First-principles data

r²SCAN run on ScSeS [C2/m], at 600 K finished: phonon frequency below which 50% of the heat is carried = 60 cm-1, phonon frequency below which 90% of the heat is carried = 169 cm-1
r²SCAN+rVV10 run on P-62m Pt2Ge(10-10) on Pm-3m Ca3PN(110) (remark: this method failed a lab check: work of separation) finished: work of separation = 2.40 J/m²
r²SCAN run on Cu2CdPbSTe3 [Cm, monoclinic], cell parameters taken from Cu2CdGeSTe3 finished: lowest optical-branch frequency at the BZ center (negative for an imaginary mode) = 30.77 cm-1
r²SCAN+rVV10 run on black phosphorus, absolute temperature 300 K finished: third- to second-order force ratio F3/F2 in percent at classical thermal displacements = 14, four-phonon percentage of the total scattering rate of heat-carrying phonons = 10, tunnelling contribution as a percentage of thermal conductivity = 0.00